Computed values

When GeSiC (P-3m1) (-3.6% biaxial strain in the (0001) plane) is calculated with LDA, the density of states N(E) averaged over approximately EF ± 0.2 eV is 0.167 states/eV per atom.
When hexagonal Zr₃RhFe₂Al₃ (P6̄2m, no. 189) is calculated with optPBE-vdW, the density of states N(E) averaged over approximately EF ± 0.2 eV is 0.806 states/eV per atom.
When Ni2PdAgIn2 (Amm2) is calculated with HSE06, the density of states N(E) averaged over approximately EF ± 0.2 eV is 0.284 states/eV per atom.
When tetragonal Pd₆PTe₂ (I4mm, no. 107) is calculated with HSE06, the density of states N(E) averaged over approximately EF ± 0.2 eV is 0.365 states/eV per atom.
When hexagonal CaPdAs (P6̄m2, no. 187) is calculated with LAK, the density of states N(E) averaged over approximately EF ± 0.2 eV is 0.458 states/eV per atom and the average electron speed at the Fermi level is 6.335 10⁵ m/s.
When hexagonal Fe₄C₂AsSe (P6̄m2, no. 187) is calculated with optB86b-vdW, the density of states N(E) averaged over approximately EF ± 0.2 eV is 1.010 states/eV per atom, the spin polarization near EF is -39.11 % and the highest spin magnetic moment among all atomic sites is 1.391 μB.
We ran PBEsol on rhombohedral Ga₂GeS (R3̄m, no. 166) and found that its density of states N(E) averaged over approximately EF ± 0.2 eV is 0.388 states/eV per atom and its average electron speed at the Fermi level is 9.464 10⁵ m/s.
When L21 MnCo₂Ge (under biaxial strain of -1.5% in the (001) plane) is calculated with r²SCAN, the density of states N(E) averaged over approximately EF ± 0.2 eV is 0.313 states/eV per atom, the average electron speed at the Fermi level is 5.425 10⁵ m/s, the spin polarization near EF is 81.28 %, the highest spin magnetic moment among all atomic sites is 3.222 μB, the elastic strain energy is 4.876 meV per atom and the direction-averaged in-plane stress σip (positive for tension) is -4.492 GPa. Experimentally, unstrained MnCo2Ge (L21, Fm-3m) has an ordered moment of 3.6 μB (for Mn).
We ran r2SCAN+SOC on TaCr2SiC4 (P3m1) (at 4.5 GPa) and found that its density of states N(E) averaged over approximately EF ± 0.2 eV is 0.295 states/eV per atom, its highest spin magnetic moment among all atomic sites is 2.122 μB and its magnitude of the largest atomic orbital magnetic moment is 0.017 μB.
When tetragonal Hf₃Co (P4/mmm, no. 123) is calculated with LDA, the density of states N(E) averaged over approximately EF ± 0.2 eV is 1.076 states/eV per atom and the average electron speed at the Fermi level is 3.128 10⁵ m/s.
We ran GAM on rhombohedral Zr₃N₂ (R3̄c, no. 167) and found that its density of states N(E) averaged over approximately EF ± 0.2 eV is 0.429 states/eV per atom.
When trigonal Ga₂AlN₂Sb (P3m1, no. 156) is calculated with HSE06, the density of states N(E) averaged over approximately EF ± 0.2 eV is 0.187 states/eV per atom.
We ran PBEsol on the (112̄0) face of rhombohedral CoPtNi₅ (R3m, no. 160) (3.8 Å thick film) and found that its density of states N(E) averaged over approximately EF ± 0.2 eV is 1.635 states/eV per atom, its spin polarization near EF is -71.73 % and its highest spin magnetic moment among all atomic sites is 1.974 μB.
When MnP-type WP (Pnma, no. 62) (under biaxial strain of +2% in the (010) plane) is calculated with r²SCAN, the density of states N(E) averaged over approximately EF ± 0.2 eV is 0.424 states/eV per atom, the elastic strain energy is 17.59 meV per atom and the direction-averaged in-plane stress σip (positive for tension) is 9.310 GPa.
When rhombohedral PdAu₂Zn₂ (R3̄m, no. 166) (under biaxial strain of -1.5% in the (0001) plane) is calculated with r²SCAN, the density of states N(E) averaged over approximately EF ± 0.2 eV is 0.209 states/eV per atom, the elastic strain energy is 5.198 meV per atom and the direction-averaged in-plane stress σip (positive for tension) is -3.597 GPa.
We ran r2SCAN+rVV10 on orthorhombic Ag₂Al (Cmc2₁, no. 36) and found that its density of states N(E) averaged over approximately EF ± 0.2 eV is 0.283 states/eV per atom.